Calculated properties

PBE gives Sn4Cu3Pt (P2/m, no. 10) a volume of the unit cell of 158.3 Å³ and a number of formula units Z of 1.

PET-OMat-S (machine-learned potential) predicts that Re2Ni4GaAl (C2/m) has a volume of the unit cell of 201.8 Å³ and a number of formula units Z of 2.

r2SCAN gives Mn2NpGe2 (I4/mmm, no. 139) a volume of the unit cell (Z = 2) of 184.7 Å³.

HSE06 predicts that ordered Mo0.5W0.5N2 (Pmm2, no. 25) has a volume of the unit cell of 55.90 Å³, a number of atoms in the cell of 6 and a volume per atom of 9.316 Å³.

r2SCAN predicts that Al3PAs2 (I-4m2) has a volume of the unit cell (12 atoms) of 264.9 Å³.

r2SCAN predicts that Ni2RuGe4 (R-3m, no. 166) has a volume of the unit cell (hexagonal axes) of 313.6 Å³ and a number of atoms in the cell of 21.

SevenNet-l3i5 (machine-learned potential) gives Cs2TeCl4Br2 (I4/mmm) a volume of the unit cell (Z = 2) of 669.5 Å³ and a volume per atom of 37.20 Å³.

r2SCAN+rVV10 predicts that GaIn3Pt4Nb3Ta (I222, no. 23) has a volume of the unit cell of 468.5 Å³ and a number of atoms in the cell of 24.

MACE-MPA-0+D3(BJ) (machine-learned potential) predicts that Ta2O5 (Cmmm, no. 65) has a volume of the unit cell of 196.7 Å³, a number of atoms in the cell of 14 and a volume per atom of 14.05 Å³.

SevenNet-0 (machine-learned potential) gives Pt2Ni3TiAl6 (Amm2) (remark: doubtful: it relaxed to a cell whose proportions differ from the given one's by over 8%) a volume of the unit cell (24 atoms) of 327.3 Å³ and a volume per atom of 13.64 Å³.

GFN1-xTB (tight binding) predicts that MoSeS (Pm, no. 6) (remark: doubtful: it relaxed to a cell whose proportions differ from the given one's by over 8%) has a volume of the unit cell of 113.7 Å³ and a number of atoms in the cell of 6.

optB86b-vdW predicts that Y3C2 (P-3m1) has a volume of the unit cell (Z = 1) of 102.4 Å³ and a volume per atom of 20.49 Å³.